When 1T-tantalum(IV) selenide (uniaxial ε_[1-100] = +2%, ε_⊥ = 0) is calculated with rVV10, the lowest zone-center optical phonon frequency (negative if imaginary) is 134.1 1/cm.
When tetragonal Sc3Cu2Zn in P4/mmm (+1% [110] uniaxial strain) is calculated with GGA-PBEsol, the lowest zone-center optical phonon frequency (negative if imaginary) is 101.3 1/cm.
We ran rVV10 on YLu2F3Br6 in C2/m (+1% uniaxial strain along [001]) and found that its lowest zone-center optical phonon frequency (negative if imaginary) is 39.61 1/cm.
We ran GGA-PBEsol on ZrAg2 in I4/mmm (on the lattice of YAg2) and found that its lowest zone-center optical phonon frequency (negative if imaginary) is 102.8 1/cm.
We ran BEEF-vdW on hexagonal-diamond germanium ([0001], [11-20] shear strain component = +1.5%) and found that its lowest zone-center optical phonon frequency (negative if imaginary) is 63.02 1/cm.
When orthorhombic Cd2Be2S3Se in Amm2 is calculated with GGA-PBEsol, the lowest zone-center optical phonon frequency (negative if imaginary) is 46.61 1/cm, the average high-frequency dielectric constant is 6.260 and the direction-averaged n(0) is 2.502.
When CdHg5S4Te2 in P3m1 (+3% uniaxial strain along [11-20], other dimensions held) is calculated with Stillinger-Weber (force field), the lowest zone-center optical phonon frequency (negative if imaginary) is 23.38 1/cm.
When tetragonal Cs2CdCl3I in I4mm is calculated with r²SCAN, the lowest zone-center optical phonon frequency (negative if imaginary) is 35.46 1/cm, the average high-frequency dielectric constant is 2.923, the direction-averaged n(0) is 1.710 and the n_e − n_o is -0.003.
When tetragonal Ni5FeCo4 in P4/mmm is calculated with GGA-PBEsol, the lowest zone-center optical phonon frequency (negative if imaginary) is 95.33 1/cm.
We ran PET-OMat-S (machine-learned potential) on orthorhombic Fe6Al3VSi2 in Cmmm (-0.8% [001] uniaxial strain) and found that its lowest zone-center optical phonon frequency (negative if imaginary) is 180.8 1/cm.
We ran MACE-MPA-0+D3(BJ) (machine-learned potential) on monoclinic Na2SiGeH6 in Pm and found that its lowest zone-center optical phonon frequency (negative if imaginary) is 68.12 1/cm.
When orthorhombic Fr2LiTl3Cl6 in Amm2 is calculated with GGA-PBEsol, the lowest zone-center optical phonon frequency (negative if imaginary) is -193.3 1/cm, the average high-frequency dielectric constant is 3.316 and the direction-averaged n(0) is 1.821.
When orthorhombic NbWRuCu in Pmm2 is calculated with PET-OMat-S (machine-learned potential), the lowest zone-center optical phonon frequency (negative if imaginary) is 43.45 1/cm.
We ran SevenNet-0 (machine-learned potential) on monoclinic Na2HgSiS3Se in Cm (in the Ag2HgSiS3Se lattice) and found that its lowest zone-center optical phonon frequency (negative if imaginary) is 12.14 1/cm.
We ran r²SCAN on orthorhombic ordered Cs0.25K0.75Cl in Cmmm and found that its lowest zone-center optical phonon frequency (negative if imaginary) is 45.09 1/cm.
When orthorhombic HfTi2Ag2NiAl3 in Amm2 is calculated with MACE-MPA-0 (machine-learned potential), the lowest zone-center optical phonon frequency (negative if imaginary) is 86.55 1/cm.